compound  symmetry  functional  result
Bi2AsTe  R-3m  PET-OMat-S (machine-learned potential)  unit-cell volume (hexagonal axes, Z = 3) 364.3 Å³; volume per atom 30.36 Å³
ZrHf2TeS4Se  Cm, monoclinic  r²SCAN+D3(BJ)  unit-cell volume (Z = 2) 446.5 Å³
TaScSr2O6  Pmm2, orthorhombic  MACE-MPA-0 (machine-learned potential)  unit-cell volume (10 atoms) 137.6 Å³
perovskite YTiO3  Pnma  r²SCAN+U  unit-cell volume 232.4 Å³; number of formula units Z 4
Bi2OS2  P4/nmm, tetragonal  DFT-LDA  unit-cell volume (Z = 2) 211.6 Å³
Cr2OsO6  P42/mnm  r²SCAN+U  unit-cell volume 183.4 Å³; number of formula units Z 2; volume per atom 10.19 Å³
EuCaN2  C2/m, monoclinic  r²SCAN+rVV10  unit-cell volume 275.0 Å³; number of atoms in the cell 16
AlZn2Sc3Mg3  P-62m, hexagonal  DFT (r2SCAN)  unit-cell volume 180.5 Å³; number of atoms in the cell 9
YSc3InN5  I4mm  DFT (PBEsol)  unit-cell volume (Z = 2) 242.9 Å³
Ga3In3Ba4Si2  Imm2, orthorhombic  vdW-DF2  unit-cell volume 819.8 Å³; number of formula units Z 2
CuPt-ordered AlGaAs2  R3m, rhombohedral  DFT (r2SCAN)  unit-cell volume (hexagonal axes, 12 atoms) 273.9 Å³; volume per atom 22.82 Å³
Ag2LiPS4  I-42m, tetragonal  r²SCAN+rVV10  unit-cell volume 305.9 Å³; number of atoms in the cell 16
InAl5As3Bi3  P3m1, trigonal  vdW-DF-cx  unit-cell volume (Z = 1) 340.1 Å³; volume per atom 28.34 Å³
Al4N2PAs  P-42m, tetragonal  PET-MAD-S 1.6 (machine-learned potential)  unit-cell volume 121.7 Å³; number of atoms in the cell 8; volume per atom 15.21 Å³
Ni2PdP  Cmcm, orthorhombic  MACE-MPA-0 (machine-learned potential)  unit-cell volume (16 atoms) 195.0 Å³
WZr2Si6  C222, orthorhombic  DFT (r2SCAN)  unit-cell volume (18 atoms) 276.4 Å³; volume per atom 15.36 Å³
Ru3Ta2Nb  Cmmm, orthorhombic  SevenNet-l3i5 (machine-learned potential)  unit-cell volume (Z = 2) 193.6 Å³
Hf2InN  P63/mmc  revTPSS  unit-cell volume (Z = 2) 131.7 Å³
Ir5Co2Fe  I4/mmm, tetragonal  DFT (r2SCAN)  unit-cell volume 212.3 Å³; number of atoms in the cell 16; volume per atom 13.27 Å³
SnInSb  I4mm, tetragonal  DFT (r2SCAN)  unit-cell volume (Z = 2) 168.1 Å³
Ti2Ni  Fm-3m, cubic  DFT (PBE)  unit-cell volume (12 atoms) 199.6 Å³; volume per atom 16.63 Å³
Hf4Lu2C3N3  P2/m, monoclinic  DFT (r2SCAN)  unit-cell volume 150.6 Å³; number of atoms in the cell 12
BeCd4Se2Te3  Imm2, orthorhombic  PET-OMat-S (machine-learned potential)  unit-cell volume 615.4 Å³; number of formula units Z 2
NbMoS3  P21/m  DFT (r2SCAN)  unit-cell volume (Z = 2) 173.7 Å³
GaScCO  R-3m, rhombohedral  SevenNet-l3i5+D3(BJ) (machine-learned potential)  unit-cell volume (hexagonal axes, Z = 6) 286.2 Å³
ScSbS3  P21/m  DFT (r2SCAN)  unit-cell volume 241.6 Å³; number of atoms in the cell 10
PdYAs  Pnma, orthorhombic  DFT (PBEsol)  unit-cell volume 223.0 Å³; number of atoms in the cell 12; volume per atom 18.59 Å³
BaSrOCl2  C2/m  DFT (r2SCAN)  unit-cell volume 538.8 Å³; number of atoms in the cell 20
ScAgOSe  P4/nmm  SevenNet-l3i5 (machine-learned potential)  unit-cell volume (8 atoms) 138.4 Å³
CuPd2Pt  P4/mmm, tetragonal  DFT (PBEsol)  unit-cell volume 55.69 Å³; number of formula units Z 1
LuY7Cr8Te8O48  P-1  r²SCAN+U  unit-cell volume 880.6 Å³; number of formula units Z 1
CaAu5Ge2  Immm  DFT (r2SCAN)  unit-cell volume 320.0 Å³; number of atoms in the cell 16